CaZn2WAs4 [No. 121] was studied in DFT (PBEsol) (remark: without LO-TO splitting), where its ω_max(Γ) equals 272 cm-1.
Within DFT (PBEsol), Sc3HfZr2P6 [No. 12] is found to have a bulk modulus K of 125 GPa.
Within r²SCAN with HSE06 band edges, substitutional F on the O site in Tl2(IO3)3 [No. 2] (site 2i at 0.32 0.84 0.33, in equilibrium with the phases into which the crystal would decompose) is found to have a formation energy in the +1 charge state with the Fermi level at the valence band maximum of -0.76 eV and a formation energy in the -1 charge state with the Fermi level at the valence band maximum of 3.48 eV.
A S interstitial in δ-germanium disulfide (in the growth that favours it most) was studied in r²SCAN+rVV10 with HSE06 band edges (remark: further charges may be stable), where its E_form (E_F at midgap) equals 1.22 eV.
Within r²SCAN+rVV10, RaNbO2N [No. 123] is found to have a shear modulus of 125 GPa and an E-modulus of 309 GPa.
Mobile holes (h⁺) in hawleyite (cadmium sulfide) was studied in r²SCAN + SOC, where its thermopower at 600 K for a doping level of 1e+18 cm⁻³ equals 696 uV/K, its thermopower at 600 K for a doping level of 1e+19 cm⁻³ equals 498 uV/K, its thermopower at 600 K for a doping level of 1e+20 cm⁻³ equals 302 uV/K and its thermopower at 600 K for a doping level of 1e+21 cm⁻³ equals 127 uV/K.
rock-salt hafnium nitride [No. 225] was studied in MS2, where its formation energy per atom equals -1.77 eV atom⁻¹. Experiment gives it a formation enthalpy of -88.2 kcal/mol (B1, 298 K).
Within r2SCAN meta-GGA, YScIn2N4 [No. 160] (+1% biaxial strain in the (0001) plane) (remark: doubtful) is found to have a conduction-band effective mass of 0.24 m0.
RbNi2P2 [No. 63] was studied in r2SCAN meta-GGA, where its transport spin polarization (negative if minority spins dominate) equals 0.00 %, its ω_p,min over all directions equals 0.49 eV, its free-carrier plasma frequency along the direction where it is highest equals 4.34 eV, its resistivity × mean free path (ρλ) equals 26.6 10⁻¹⁶ Ω m², its ρλ figure of merit along the optimum axis equals 14.4 10⁻¹⁶ Ω m² and its RMS Fermi velocity v_F,rms equals 5.39 10⁵ m/s.
Fe2Nb4O13 [C2/m] was studied in r²SCAN+U+rVV10, where its net spin moment equals 0.00 μB per atom.
Within r2SCAN meta-GGA, ZrN on GaN(10-10) is found to have an interface energy E_int of 0.56 J/m^2.
Within HSE06 hybrid DFT, K2Er4Cu4S9 [No. 12] (remark: 4f levels left out) is found to have a theoretical lowest direct bandgap of 2.07 eV.
Within r2SCAN meta-GGA, AgCuCdSnS4 [I-4] is found to have a shear modulus of 20 GPa and an E-modulus of 54 GPa.
Within r2SCAN meta-GGA, ZrPd5Si [No. 123] is found to have an ε″ (interband, 0.5 eV) of 8.8, an ε″ (interband, 0.75 eV) of 17, an ε″ (interband, 1 eV) of 23, an ε″ (interband, 1.25 eV) of 30, an ε″ (interband, 1.5 eV) of 27 and an ε″ (interband, 2 eV) of 31.
ScPtSb (110) covered by BeO (11-20) was studied in r²SCAN+rVV10 with HSE06 band edges, where its VBM of the film relative to the substrate equals -5.02 eV and its CBM of the film relative to the substrate equals 3.79 eV.
Within r²SCAN+U, Cd6FeO8 [No. 139] is found to have an effective density of states in the valence band at 300 K of 2.9e+19 cm^-3, a splitting between the top valence band and the next same-spin band of 0.00 eV and an energy distance to the opposite-spin VBM of 0.09 eV.